Task: estimate the r²SCAN result for Ga2Al5P4As3 [#160].
Answer: me* 0.34 m0

Q: What does r2SCAN+DMFT at 600 K give for Sr4TaV3O12 [#229] (double counting: following, bands: r2scan, kelvin: 600)?
A: The smaller of the magnetic-ion shares of the valence and conduction band edge states in DMFT, taken as 0 when no gap exists or a wide band sets it is 0.00 %.

Task: estimate the r²SCAN result for Ti5IrZn2 [#139].
Answer: relative change in magnetic moment per unit volumetric strain, (dM/M)/(dV/V) 1.45 and B 143 GPa

Q: What does HSE06 give for CaNi4SiP2 [P4/mmm]?
A: The softest optical mode frequency at q = 0 (negative if unstable) is 125.2 cm⁻¹.

Task: estimate the r2SCAN+rVV10 result for C11H12AgBrN2 [P-1].
Answer: stiffness matrix element C45 0.2 GPa, stiffness matrix element C46 -0.3 GPa and stiffness matrix element C56 0.9 GPa

Task: estimate the PBEsol result for PdPt2Bi2 [R-3m] (+1% biaxial strain in the (0001) plane).
Answer: density of electronic states g(E) within roughly 0.2 eV on either side of the Fermi level 0.439 states/eV per atom, strain-induced change in total energy 2.150 meV atom⁻¹ and half-trace of the in-plane stress tensor (compression negative) 1.579 GPa

Q: What does r2SCAN+rVV10 give for a film of PrCd(110) on Zn2SiO4(11-20) (remark: this method failed a lab check: work of separation)?
A: The W_sep is 2.02 J/m².

Task: estimate the PBEsol result for Ti7O8N3 [C2/m] (wavelength: 555, thickness: 200).
Answer: red–green coordinate a* -2, CIE 1976 colour parameter b* -12, chroma C* 12, planar-surface αs 64 %, visible light transmission (VLT) at 200 nm film thickness 8 % and width of the hyperbolic energy window 0.42 eV

Q: What does an optimally tuned hybrid with spin-orbit coupling give for CdBe4Te5 [Cmc21]?
A: The calculated bandgap energy is 2.78 eV.

Task: estimate the DD-RSH-CAM result for fluorine incorporated on the oxygen sublattice in ZnSeO3 [#62] (8d: 0.19, 0.08, 0.37).
Answer: ε(0/+) − Ev 3.18 eV, donor ionization energy (0/+) 3.14 eV, acceptor ionization energy (-/0) 4.08 eV and Ec − ε(-/0) 2.24 eV

Task: estimate the r2SCAN+rVV10 result for Ca2AgSb [P4/mmm].
Answer: Ca-site Vzz 0.49 ×10²¹ V/m², electric field gradient asymmetry η at the calcium nucleus 0.88, Ca quadrupolar coupling constant CQ (absolute value) 0.482 MHz, highest ν_NQR(Ca) 0.095 MHz, Ag-site Vzz -4.63 ×10²¹ V/m² and electric field gradient asymmetry η at the silver nucleus 0.00

Q: What does r²SCAN give for the (1 1 0) face of AgZn2AlS4 [#121] (terminated by AgAlS2 over S, from the bulk band edges)?
A: The CBM depth below vacuum is 3.75 eV.